At the r2SCAN+U level, SrCr3O4 in Pm-3n shows a M_tot of 0.00 μB per formula unit.
According to r2SCAN+D4, BiCl3 in Pca21 has a M_tot of 0.00 μB per formula unit.
According to r2SCAN+rVV10, Na₂YNpTe₄ in P2/m, #10 has a M_tot of 0.00 μB per formula unit.
According to DFT-r2SCAN, GdMoO₄Cl in C2/m, #12 has a M_tot of 0.00 μB per formula unit.
According to r2SCAN+U, SrMoO₃ (strontium molybdate(IV)) in P2₁/m, #11 has a M_tot of 0.00 μB per formula unit.
According to DFT-r2SCAN, RbSc₄S₆ in P2₁/m, #11 has a M_tot of 0.00 μB per formula unit.
According to DFT-PBE, SrFeZrTiO₆ in F-43m, #216 (remark: another spin order may be lower) has a M_tot of 4.0 μB per formula unit.
According to r2SCAN+D3(BJ), MnPtO4 in C2/m (remark: another spin order may be lower) has a M_tot of 3.0 μB per formula unit.